Simulation summary

We ran r²SCAN+D3(BJ) on trigonal Ga$_{4}$Al$_{2}$P$_{3}$Sb$_{3}$ (space group P3m1) and found that its theoretical occupied-unoccupied gap is 0.000 eV.

When a Co dopant on a Si site (site 3 of 3) in HP2-SiS$_{2}$ (1/12 substitution) is calculated with DFT-LDA, the theoretical occupied-unoccupied gap is 0.098 eV.

We ran rev-vdW-DF2 on a neutral Li interstitial defect in tetragonal SrTe$_{2}$ (space group I4/mcm) (simulation box of 48 atoms) and found that its theoretical occupied-unoccupied gap is 0.000 eV.

We ran N12 on a Ge dopant on an In site (site 1 of 5) in monoclinic In$_{5}$GaPSb$_{5}$ (space group Cm) (1/15 substitution) and found that its theoretical occupied-unoccupied gap is 0.000 eV.

We ran r2SCAN meta-GGA on Au on the Cu site in Ag2CuPTe4 (space group I-4, No. 82) (1 in 4) and found that its theoretical occupied-unoccupied gap is 0.025 eV.

We ran HSE06 hybrid DFT on the neutral Bi self-interstitial in rhombohedral Rb$_{2}$KAu$_{3}$Bi$_{2}$ (space group R$\bar{3}$m) (simulation box of 32 atoms) and found that its theoretical occupied-unoccupied gap is 0.000 eV.